Compound	Symmetry	Method	Result
Ca4SSe2Te	P-4m2	PBEsol	cell volume V 254.3 Å³; number of formula units Z 1
Cu3GeSe4	Pmn2_1	r²SCAN	unit cell volume (Z = 2) 337.3 Å³
Sn5TeSe5	C2/m	r2SCAN+rVV10	unit-cell volume (Z = 2) 618.6 Å³
Y2Mn2IrRuGe4	C222	r²SCAN	conventional cell volume (Z = 2) 347.7 Å³
Y2O3	R-3c	r²SCAN	volume of the conventional unit cell (hexagonal axes) 436.8 Å³; number of formula units Z 6
C40 CrSi2	-	vdW-DF2	unit cell volume 112.6 Å³; number of atoms in the cell 9
Cs3In2Br7	I4/mmm	r²SCAN	conventional cell volume 946.1 Å³; number of atoms in the cell 24
Fe6OF11	P1	r2SCAN+U	unit cell volume 216.4 Å³; number of atoms in the cell 18; volume per atom 12.02 Å³